Calculated properties

Ni2 Si3 in P-3m1, trigonal by r2SCAN meta-GGA => density 5.39 g/cm3, cohesive energy of the solid 4.86 eV per atom, electronic DOS g(E_F) 0.43 per eV per atom
C18H17FN2O in P-1, triclinic by HSE06 hybrid DFT => calculated E_g 3.5 eV
Al4 Co2 Ir1 in R-3m, rhombohedral, in the Co2NiAl4 lattice by GGA-PBEsol => electronic DOS in a window of about ±0.2 eV centered on the Fermi energy 0.556 states/eV per atom, G_Hill 108.0 GPa, polycrystalline Young's modulus (Hill) 275.6 GPa, C11 374.9 GPa, C12 141.3 GPa, C13 117.6 GPa
C4H6N6O3 in C2/c, monoclinic by r²SCAN+rVV10 => stiffness matrix element C11 43.2 GPa, stiffness matrix element C12 17.0 GPa, stiffness matrix element C13 6.2 GPa, stiffness matrix element C22 39.7 GPa, stiffness matrix element C23 14.1 GPa, stiffness matrix element C33 18.8 GPa